Calculated properties

Task: estimate the BLYP result for Cs3Rb2CuSb2 (space group #166).
Answer: unit cell volume (hexagonal axes, 24 atoms) 1116 Å³

Task: estimate the r²SCAN+rVV10 result for CuMgInTe3 (space group #8).
Answer: unit cell volume 372.2 Å³ and number of atoms in the cell 12

Q: What does TM give for In2Ge2S7 (space group Fd-3m)?
A: The volume of the conventional unit cell (Z = 8) is 1784 Å³.

Task: estimate the LAK result for half-Heusler DyNiSb.
Answer: volume of the conventional unit cell (Z = 4) 262.8 Å³ and volume per atom 21.90 Å³

Q: What does DFT (LDA) give for Cu2InAlO4 (space group P-3m1)?
A: The unit-cell volume is 92.06 Å³ and the number of atoms in the cell is 8.

Q: What does DFT-r2SCAN give for PbCd3S4 (space group #6)?
A: The cell volume (8 atoms) is 217.7 Å³.

Q: What does SevenNet-l3i5 (machine-learned potential) give for Fe5PbAl4 (space group #123)?
A: The unit-cell volume (Z = 1) is 131.5 Å³.

Q: What does DFT-r2SCAN give for Mo3B2 (space group #127)?
A: The conventional cell volume is 113.6 Å³, the number of atoms in the cell is 10 and the volume per atom is 11.36 Å³.

Task: estimate the SG4 result for Ge2C (space group #119).
Answer: unit cell volume (12 atoms) 178.2 Å³ and volume per atom 14.85 Å³

Q: What does SevenNet-0 (machine-learned potential) give for hexagonal molybdenum monophosphide?
A: The conventional cell volume (2 atoms) is 29.20 Å³.

Task: estimate the r²SCAN+rVV10 result for LiBe5NOF12 (space group #1).
Answer: cell volume V 228.4 Å³ and number of formula units Z 1

Task: estimate the optB86b-vdW result for RuNiAl2 (space group #123).
Answer: unit cell volume 50.91 Å³, number of formula units Z 1 and volume per atom 12.73 Å³